DFT (PBEsol) gives tetragonal Nb-Ru compound NbRu₃ [I4/mmm, #139] a unit cell volume (8 atoms) of 114.6 Å³. MACE-MPA-0 (machine-learned potential) gives orthorhombic Mo-Pt compound MoPt₃ [Pmmn, #59] a cell volume V of 122.7 Å³ and a number of formula units Z of 2. CHGNet 0.3.0 (machine-learned potential) gives trigonal CdZn₂Sb₂ (cadmium zinc antimonide) [P3̄m1, #164] a unit cell volume (Z = 1) of 126.6 Å³. DFT (PBEsol) predicts that monoclinic BaAuBiSe₃ (barium gold bismuth selenide) [P2₁/m, #11] has a cell volume V (12 atoms) of 334.5 Å³ and a volume per atom of 27.87 Å³. r2SCAN+rVV10 predicts that chalcopyrite Ga₂SbAs has a volume of the conventional unit cell of 405.8 Å³ and a number of atoms in the cell of 16. DFT (r2SCAN) predicts that Hg4Te3Se [P-43m] has a cell volume of 272.0 Å³, a number of atoms in the cell of 8 and a volume per atom of 34.00 Å³. PET-OMAD-S (machine-learned potential) gives tetragonal SrCaSn₂N₄ (strontium calcium tin nitride) [P4mm, #99] a cell volume of 128.4 Å³, a number of formula units Z of 1 and a volume per atom of 16.05 Å³. DFT-LDA predicts that monoclinic ZrTi₃O₈ (zirconium titanium oxide) [Cm, #8] has a cell volume V of 293.0 Å³ and a number of formula units Z of 2. DFT (r2SCAN) predicts that tetragonal Ba-Zn compound Ba₂Zn [I4/mmm, #139] has a volume of the unit cell (Z = 2) of 262.3 Å³. optB88-vdW predicts that trigonal Rb₄RhAuC₄ (rubidium rhodium gold carbide) [P3̄m1, #164] has a unit cell volume of 261.6 Å³ and a number of formula units Z of 1. DFT (r2SCAN) predicts that tetragonal Au₂AsBi [I4̄2d, #122] has a conventional cell volume of 398.8 Å³, a number of formula units Z of 4 and a volume per atom of 24.92 Å³. r2SCAN+rVV10 predicts that antiperovskite Sr₃SnO has a cell volume of 134.3 Å³, a number of atoms in the cell of 5 and a volume per atom of 26.86 Å³.